delta-TiN, biaxially strained by -0.5% in the (110) plane; DFT-PBEsol; electron-phonon coupling constant λ 0.662; electrons' mean free path at 300 K 4.472 nm
Pa3NbS4 (space group Pm-3m); DFT (r2SCAN); volume 19.8 Å³/atom
ZrCl4 (zirconium chloride) (space group Cmmm); derived from perturbation theory for the dielectric response (r²SCAN); largest principal refractive index 1.94; largest principal Born charge of Zr 5.85 e
ScGaN2 (scandium gallium nitride) (space group P3m1), under biaxial strain of +2% in the (0001) plane, other dimensions fixed; DFT-PBEsol; calculated smallest direct gap 1.860 eV
NdOs2B2 (neodymium osmium boride) (space group Fddd); DFT-PBE; density 11.91 g/cm³; energy above competing phases -71 meV/atom; states at Fermi level 0.38 per eV per atom
2H-GaS, 2D slab, layer count 3; PET-OMAD-S+D3(BJ) (machine-learned potential); cleavage energy 0.46 J/m2
BaLa4Ir2Sn intermetallic (space group I4/mcm); DFT-PBE; density 8.22 g/cm³; energy above competing phases 86 meV/atom; cohesive energy 5.16 eV/atom; states at Fermi level 1.18 per eV per atom
CrPSe4 (space group C2/m), sheet, 1 layer; DFT (LDA); cleavage energy 0.20 J/m2
KH2F3 (space group Immm); a symmetry test for piezoelectricity; largest harvesting figure e31,f²/ε 0.0 GPa; hydrostatic piezoelectric coefficient 0.0 pC/N; largest piezoelectric shear coefficient 0.0 pC/N; largest coupling of a shear thickness vibration 0.0 %
Li3BiZn2O6 (lithium bismuth zinc oxide) (space group C2/m); a calculation of effective masses (r²SCAN on HSE06's structure, without spin-orbit coupling); mean hole mass 3.07 mₑ; density-of-states mass of the electrons 0.48 mₑ; electron mass in the lightest direction 0.47 mₑ; electron mass in the heaviest direction 0.56 mₑ; electrons' distance to the next band at their edge 4.02 eV; density-of-states mass of the holes 7.21 mₑ
TlAuS2 (space group P2/c); hybrid DFT (HSE06); calculated band gap 1.23 eV
Tl2AgGaF6 (thallium silver gallium fluoride) (space group R-3m); DFT (r2SCAN); energy of formation -2.20 eV/atom
AuSiP (space group R-3m); hybrid DFT (HSE06); calculated least direct gap 1.62 eV; density 6.95 g/cm³
CaMn4Sn2 (space group P42/mnm); DFT (r2SCAN); density 5.69 g/cm³; energy above competing phases 30 meV/atom; cohesive energy 3.31 eV/atom; states at Fermi level 0.18 per eV per atom
rhodochrosite (MnCO3) (space group R-3c), -1% biaxial strain in the (10-10) plane; DFT (r2SCAN) (remark: doubtful); hole mass (harmonic mean over directions) 3.700 m_e
LiAuI2 (space group I-42m); r²SCAN+rVV10; density 5.77 g/cm³; cohesive energy 2.75 eV/atom